DFT results

Boltzmann equation in PBEsol gives Li2UO4 (space group C2/m) (temperature: 300) a directionally averaged lattice thermal conductivity κ_l at 300 K from the phonon BTE with PBEsol force constants of 11.49 W/mK.

Boltzmann equation in PBEsol gives SrTa2S4 (space group Imm2) (temperature: 300) a directionally averaged lattice thermal conductivity κ_l at 300 K from the phonon BTE with PBEsol force constants of 12.42 W/mK.